DFT results

Q: What does DFT (r2SCAN) give for CdCrPa$_2$O$_8$ (No. 82)?
A: The mean Bader basin volume (Cd) is 13.8 Å³, the mean Bader basin volume (Cr) is 7.8 Å³, the mean Bader basin volume (Pa) is 15.0 Å³ and the mean Bader basin volume (O) is 12.5 Å³.

Q: What does DFT (r2SCAN) give for Y$_4$Rh$_9$Ge$_5$ (No. 166) (remark: metallic, and in good metals electrons carry most of the heat)?
A: The electronic thermal conductivity by Wiedemann Franz at 300 K is 15 W/(m K), the bulk over shear modulus is 2.09, the longitudinal sound speed is 5.52 km/s, the transverse sound speed is 2.98 km/s, the mean sound speed is 3.33 km/s, the Debye temperature is 385 K and the minimum lattice thermal conductivity is 0.97 W/(m K).

Task: estimate the MACE-MPA-0 (machine-learned potential) result for In$_4$NAs$_3$ (No. 38) (-1.5% biaxial strain in the (001) plane).
Answer: energy relative to the unstrained cell 2.112 meV/atom and mean in-plane stress, positive in tension -0.890 GPa

Task: estimate the DFT (r2SCAN) result for MgAgPt$_3$Si (No. 160).
Answer: formation energy -0.62 eV/atom

Task: estimate the r2SCAN+rVV10 result for Cu$_2$Ge (No. 62) (remark: doubtful: it includes the strain energy of another functional's geometry).
Answer: formation energy 0.10 eV/atom

Task: estimate the r2SCAN+rVV10 result for In4GeSb2Po (I-42m).
Answer: band centre from the Fermi level (filled shells, Po 6p) -2.75 eV

Q: What does r2SCAN+rVV10 give for Cs$_2$MnAuSe$_4$ (No. 38)?
A: The energy above hull is 109 meV/atom, the cohesive energy is 3.27 eV/atom, the density is 4.23 g/cm³ and the formation energy with spin-orbit coupling is -0.820 eV/atom.

Q: What does HISS give for Sc4Y3N7 (R3m)?
A: The calculated smallest direct gap is 2.324 eV.